Task: estimate the r2SCAN+U result for V2(PO4)3 [#2].
Answer: effective valence band density of states (300 K) 7.8e+20 per cm³, energy separation to the next valence band of the same spin 0.12 eV and absolute energy difference between the majority- and minority-spin VBMs 1.02 eV

Task: estimate the r2SCAN result for HfIrGe [#189].
Answer: mean atoms-in-molecules (AIM) basin volume for Hf 13.3 Å³, mean atoms-in-molecules (AIM) basin volume for Ir 20.4 Å³ and mean atoms-in-molecules (AIM) basin volume for Ge 15.4 Å³

Q: What does r2SCAN give for Er3Au3Sb4 [#220]?
A: The ΔE(VB1–VB2) is 0.00 eV.

Task: estimate the r2SCAN result for sodalite-type Ca4Al6O12S [#217] (remark: signs depend on the cell's orientation).
Answer: piezoelectric polarisation per unit strain, e14 0.47 C/m²

Q: What does r2SCAN give for Cs2SnAs2O6 [P-3m1] (at 600 K)?
A: The κph ∥ a is 1.8 W/mK, the lattice thermal conductivity κl in the b direction is 1.8 W/mK and the lattice part of the thermal conductivity along c is 0.38 W/mK.

Task: estimate the r2SCAN result for PtAu2 [P-3m1].
Answer: abs. cross section per particle volume (small sphere in water, 400–700 nm) 21 μm²/μm³ and abs. cross section per particle volume (small sphere in water, 700–1350 nm) 4.1 μm²/μm³

Q: What does r2SCAN give for tin(IV) sulfide [#227]?
A: The bulk-to-shear modulus ratio is 1.49, the longitudinal acoustic velocity is 4.45 km s⁻¹, the transverse acoustic velocity is 2.65 km s⁻¹, the vm is 2.93 km s⁻¹, the Debye temperature is 304 K and the minimum lattice thermal conductivity is 0.66 W/mK.

Task: estimate the r2SCAN result for Hf2NbAl [#123].
Answer: shortest Hf–Nb distance 2.92 angstrom and shortest Hf–Al distance 2.95 angstrom

Q: What does HSE06 give for Ba3Sc2WO9 [P-3m1]?
A: The formation energy from the elements is -3.13 eV atom⁻¹.

Q: What does r2SCAN give for Sc5WRu6 [#65]?
A: The scandium 3d density of states at the Fermi energy per eV per scandium atom is 0.27, the tungsten 5d density of states at the Fermi energy per eV per tungsten atom is 0.45 and the ruthenium 4d density of states at the Fermi energy per eV per ruthenium atom is 0.31.

Task: estimate the r2SCAN result for Ba2LaIrO6 [#225].
Answer: magnetization M 0.20 μB per atom

Task: estimate the r2SCAN+U result for Sr2AlUO6 [#225].
Answer: formation energy from the elements -3.43 eV atom⁻¹

Q: What does r2SCAN+U give for Co3O5F [#10]?
A: The bulk-to-shear modulus ratio is 1.74, the longitudinal acoustic velocity is 7.81 km s⁻¹, the transverse acoustic velocity is 4.46 km s⁻¹, the vm is 4.95 km s⁻¹, the Debye temperature is 716 K and the minimum lattice thermal conductivity is 2.2 W/mK.

Task: estimate the AM05 result for manganese gallium oxide [#82].
Answer: maximum atom-resolved spin moment 3.957 Bohr magnetons
In experiments on MnGa2O4 (cubic, Fd-3m), the ordered moment is 3.6 μB (for Mn, 4.2 K).

Task: estimate the HSE06 result for H in an interstitial position in Sr6Y2Ga4O15 [#5].
Answer: (−1/+1) CTL above the VBM 3.84 eV and (−1/+1) CTL below the CBM 1.39 eV

Q: What does r2SCAN give for Zr6Sb2N [C2/m]?
A: The unscreened Drude plasma frequency ħω_p is 2.84 eV, the smallest principal value of unscreened ħω_p is 1.97 eV, the energy of the lowest-lying plasmon is 17.27 eV, the total solar absorptance of an opaque surface is 46 %, the visible transmittance T_vis at a film thickness of 10 nm is 24 % and the width of the energy range where the principal components of Re ε differ in sign is 0.00 eV.

Q: What does r2SCAN with HSE06 band edges give for vanadium at the La position in La4Si2O7Se3 [#141] (site 16h at 0 0.01 0.33, in the growth that favours it most)?
A: The E_f(q = 0, EF = E_VBM) is 1.88 eV, the E_f(q = -1, EF = E_VBM) is 2.93 eV and the E_f(q = -2, EF = E_VBM) is 6.01 eV.

Task: estimate the r2SCAN result for ScZrCr4 [#119].
Answer: abs. cross section per particle volume (small sphere in water, 400–700 nm) 13 μm²/μm³ and abs. cross section per particle volume (small sphere in water, 700–1350 nm) 5.4 μm²/μm³

Q: What does Kwant, on bands from HSE06 with spin-orbit coupling give for Cs2PbO2 [#2] (remark: or less)?
A: The forward-bias peak tunneling current is -6 log₁₀ of A/cm².

Q: What does r2SCAN give for DyAgSn [#186]?
A: The average Bader charge of Dy is 1.55 e, the average Bader charge of Ag is -0.77 e and the average Bader charge of Sn is -0.78 e.

Q: What does r2SCAN give for crawfordite (Na3Sr(CO3)(PO4)) (remark: signs depend on the cell's orientation)?
A: The linear electro-optic coefficient r22 is 1.26 pm/V, the linear electro-optic coefficient r41 is -0.45 pm/V, the linear electro-optic coefficient r32 is 0.43 pm/V, the linear electro-optic coefficient r61 is -0.41 pm/V, the linear electro-optic coefficient r63 is -0.30 pm/V and the linear electro-optic coefficient r52 is 0.27 pm/V.

Q: What does r2SCAN give for Sr2IrH5 [#107]?
A: The calculated electronic band gap is 0.80 eV.

Q: What does HSE06 + spin-orbit coupling give for the In0.9375Al0.0625As/Al0.3125Ga0.6875Sb heterojunction on GaSb(001)?
A: The conduction-band offset (Al0.3125Ga0.6875Sb minus In0.9375Al0.0625As) is 1.108 eV, the valence-band offset (In0.9375Al0.0625As minus Al0.3125Ga0.6875Sb) is -0.483 eV, the calculated band gap Eg of In0.9375Al0.0625As is 0.359 eV and the calculated band gap Eg of Al0.3125Ga0.6875Sb is 0.984 eV.

Task: estimate the r2SCAN+U result for Ag2NiF5 [#55] (remark: has imaginary modes; without LO-TO splitting).
Answer: highest phonon wavenumber at q = 0 (without LO–TO splitting) 425 cm-1

Task: estimate the r2SCAN result for BaSr2Ti3O9 [#164] (+2.4% biaxial strain in the (0001) plane).
Answer: average electron effective mass 0.63 m0

Task: estimate the r2SCAN result for Ti2PdIn [#123].
Answer: ε2^inter(3 eV) 11 and ε2^inter(5 eV) 9.8

Task: estimate the r2SCAN result for Si in dilute solid solution in iridium dioxide [#136] (remark: it replaces Ir; with a chemical potential of -0.65 eV for the replaced atom).
Answer: solution enthalpy referenced to the pure solute element -5.32 eV

Q: What does r2SCAN+U give for PrCu3Fe4O12 [#204]?
A: The electric field gradient asymmetry η at the iron nucleus is 0.00, the zz component of the O electric-field-gradient tensor in its principal axis system is -8.54 ×10²¹ V/m², the electric field gradient asymmetry η at the oxygen nucleus is 0.96, the magnitude of CQ(O) is 5.29 MHz and the highest O NQR frequency is 1.41 MHz.

Task: estimate the EV93 result for ordered Sc0.5In0.5N [#12] (+1.2% uniaxial strain along [001]).
Answer: calculated minimum direct band gap 1.699 eV

Q: What does HSE06 give for Al at the Zn position in ZnBe3Te4 [#215]?
A: The (−1/+1) CTL above the VBM is 2.46 eV and the (−1/+1) CTL below the CBM is 0.25 eV.

Q: What does r2SCAN give for Rb2Ba2SbP [#187]?
A: The bulk modulus is 26 GPa.

Q: What does r2SCAN + spin-orbit coupling give for TlAcO3 [#11]?
A: The energy separation of the spin-split valence bands is 0.00 meV, the valence-band spin-splitting coefficient α is 0.00 eV Å, the SOC-induced conduction-band spin splitting is 0.00 meV and the CB spin-splitting coefficient α is 0.00 eV Å.